Simulation summary

thortveitite-type indium disilicate by G0W0@r2SCAN → offset of the lowest direct bandgap above the fundamental bandgap in one-shot GW before excitonic corrections 0.07 eV